According to r2SCAN+D4, Ba$_{2}$N (R$\bar{3}$m) (ε$_{biax}$ = +2.4% in the (0001) plane, all other strains zero) has a density of states within about 0.2 eV of the Fermi level of 0.467 states/eV per atom and a mean Fermi velocity of 3.441 10⁵ m/s.